At the r2SCAN level, Ba₂InPt₂Sn₃ (Cm, #8) shows a nearest neighbours (Pt–Sn) of 2.76 Å, a nearest neighbours (Pt–In) of 2.81 Å and a nearest neighbours (Ba–Pt) of 3.44 Å.

According to r2SCAN, AsGe₂Ni₉ (P4/mmm, #123) has a nearest neighbours (Ni–Ge) of 2.49 Å, a nearest neighbours (Ni–As) of 2.50 Å and a nearest neighbours (Ni–Ni) of 2.50 Å.

According to r²SCAN+rVV10, Br₆CdNp (C2/m, #12) has a nearest neighbours (Np–Br) of 2.73 Å and a nearest neighbours (Cd–Br) of 2.75 Å.

At the r2SCAN level, CoHfIn (Cmcm, #63) shows a nearest neighbours (Co–In) of 2.54 Å and a nearest neighbours (Hf–Co) of 2.65 Å.

According to r²SCAN+U, K₃MnO₄ (I-42m, #121) has a nearest neighbours (Mn–O) of 1.70 Å and a nearest neighbours (K–O) of 2.58 Å.

According to r2SCAN, Ba₃CaNi (Pm-3m, #221) has a nearest neighbours (Ba–Ni) of 3.10 Å and a nearest neighbours (Ba–Ca) of 4.39 Å.

At the r2SCAN level, Ba₂GeO₂S₂ (P2₁/m, #11) shows a nearest neighbours (Ge–O) of 1.77 Å, a nearest neighbours (Ge–S) of 2.19 Å and a nearest neighbours (Ba–O) of 2.75 Å.

At the r²SCAN+U+rVV10 level, CaCl₆CrTl (P-31c, #163) shows a nearest neighbours (Cr–Cl) of 2.37 Å, a nearest neighbours (Ca–Cl) of 2.72 Å and a nearest neighbours (Tl–Cl) of 3.13 Å.

According to r2SCAN, Al₂CuSc₄Zn (R-3m, #166) has a nearest neighbours (Sc–Cu) of 2.85 Å, a nearest neighbours (Sc–Al) of 2.88 Å and a nearest neighbours (Sc–Zn) of 2.91 Å.

At the r2SCAN level, Sc3RhO (I4/mcm) shows a nearest neighbours (Sc–O) of 2.18 Å and a nearest neighbours (Sc–Rh) of 2.72 Å.

At the r²SCAN+rVV10 level, Ba2Ag4Sb3As (P-4m2) shows a nearest neighbours (Ag–Sb) of 2.74 Å, a nearest neighbours (Ag–As) of 2.77 Å and a nearest neighbours (Ba–Sb) of 3.64 Å.

According to r2SCAN, BiPd₂Zr₂ (P4/mbm, #127) has a nearest neighbours (Pd–Pd) of 2.67 Å, a nearest neighbours (Zr–Pd) of 2.84 Å and a nearest neighbours (Pd–Bi) of 2.91 Å.

At the r²SCAN+rVV10 level, Cs2RbInSb2 (Ibam) shows a nearest neighbours (In–Sb) of 2.93 Å, a nearest neighbours (Rb–Sb) of 3.60 Å and a nearest neighbours (Cs–Sb) of 3.77 Å.

At the r²SCAN+U level, BaO₁₄P₄Ti₂ (C2/c, #15) shows a nearest neighbours (P–O) of 1.51 Å, a nearest neighbours (Ti–O) of 1.98 Å and a nearest neighbours (Ba–O) of 2.82 Å.

According to r2SCAN, ClO₁₀P₃Sr₃ (Pnma, #62) has a nearest neighbours (P–O) of 1.49 Å, a nearest neighbours (Sr–O) of 2.55 Å and a nearest neighbours (Sr–Cl) of 2.92 Å.

According to r²SCAN+rVV10, Ag₂SiTe₄ (I-42m, #121) has a nearest neighbours (Si–Te) of 2.52 Å and a nearest neighbours (Ag–Te) of 2.73 Å.

At the r2SCAN level, Al₂H₆O₇Rb₂ (Aea2, #41) shows a nearest neighbours (O–H) of 0.97 Å, a nearest neighbours (Al–O) of 1.72 Å and a nearest neighbours (Rb–O) of 2.88 Å.

At the r2SCAN level, Ni₅Pt₂Sb (Fmmm, #69) shows a nearest neighbours (Ni–Pt) of 2.59 Å, a nearest neighbours (Ni–Ni) of 2.60 Å and a nearest neighbours (Ni–Sb) of 2.60 Å.

At the r2SCAN level, KO₂Sc (R-3m, #166) shows a nearest neighbours (Sc–O) of 2.15 Å and a nearest neighbours (K–O) of 2.70 Å.

At the r2SCAN level, BiRh₂SbZr₂ (Pm, #6) shows a nearest neighbours (Zr–Rh) of 2.68 Å, a nearest neighbours (Rh–Sb) of 2.71 Å and a nearest neighbours (Rh–Bi) of 2.75 Å.

According to r2SCAN, Ba5Mg4In (P4/mmm) has a nearest neighbours (Ba–In) of 3.68 Å and a nearest neighbours (Ba–Mg) of 3.78 Å.

At the r2SCAN level, Fe₂Nb₃V₄ (P-1, #2) shows a nearest neighbours (V–Fe) of 2.46 Å and a nearest neighbours (Nb–V) of 2.87 Å.

According to r²SCAN+U+rVV10, AuCl₆MnTl (C2, #5) has a nearest neighbours (Au–Cl) of 2.31 Å, a nearest neighbours (Mn–Cl) of 2.38 Å and a nearest neighbours (Tl–Cl) of 3.00 Å.

According to r2SCAN, NNb (P-62m, #189) has a nearest neighbours (Nb–N) of 2.04 Å.

At the r2SCAN level, NiSiTa₂ (Amm2, #38) shows a nearest neighbours (Ni–Si) of 2.25 Å and a nearest neighbours (Ta–Ni) of 2.60 Å.

At the r²SCAN+rVV10 level, Ba₂CuZn (P6₃/mmc, #194) shows a nearest neighbours (Cu–Zn) of 2.61 Å and a nearest neighbours (Ba–Cu) of 3.35 Å.

According to r2SCAN, NaNpO2(AsO4) (P-1) has a nearest neighbours (As–O) of 1.68 Å, a nearest neighbours (Np–O) of 1.77 Å and a nearest neighbours (Na–O) of 2.29 Å.

At the r²SCAN+U level, Ca₂CoNiO₁₂Si₄ (C2, #5) shows a nearest neighbours (Si–O) of 1.59 Å, a nearest neighbours (Ni–O) of 2.06 Å, a nearest neighbours (Co–O) of 2.07 Å and a nearest neighbours (Ca–O) of 2.33 Å.

According to r²SCAN+U, MnO₅Ra₃ (I4/mcm, #140) has a nearest neighbours (Mn–O) of 1.78 Å and a nearest neighbours (Ra–O) of 2.74 Å.

At the r²SCAN+rVV10 level, CsLiPuSe₃ (Cmcm, #63) shows a nearest neighbours (Li–Se) of 2.52 Å, a nearest neighbours (Pu–Se) of 2.83 Å and a nearest neighbours (Cs–Se) of 3.61 Å.

According to r2SCAN, Cu₃STe₃V (R3m, #160) has a nearest neighbours (V–S) of 2.20 Å, a nearest neighbours (Cu–S) of 2.28 Å and a nearest neighbours (V–Te) of 2.55 Å.

At the r²SCAN+rVV10 level, InSe₄Y₈ (I4/m, #87) shows a nearest neighbours (Y–Se) of 2.80 Å and a nearest neighbours (Y–In) of 3.30 Å.